DFT results

1. monoclinic Pd₉Ba₂Sb₃ [C2/c], cobalt interstitial defect (Coᵢ): DFT-r2SCAN (remark: with the framework broken) binding energy of a single interstitial Co atom -1.35 eV